Q: What does r²SCAN+rVV10 give for a cubic YP(100)/cubic TmIn₃(100) stack?
A: The work of separation is 1.22 J/m², the shortest distance across is 2.78 Å and the contact potential is 0.423 eV.

Task: estimate the r²SCAN result for the (11-3) facet of Ca₂ScRuO₆ [P2₁/c].
Answer: surface energy 1.43 J/m2

Q: What does r²SCAN give for MgNbF₆ [C2/m]?
A: The magnetic moment is 0.12 μB/atom.

Q: What does r²SCAN give for TbIrGe [Pnma]?
A: The field gradient Vzz (Ge) is 4.22 ×10²¹ V/m², the field gradient's asymmetry (Ge) is 0.38, the quadrupole coupling size (Ge) is 20.0 MHz and the highest NQR line (Ge) is 3.30 MHz.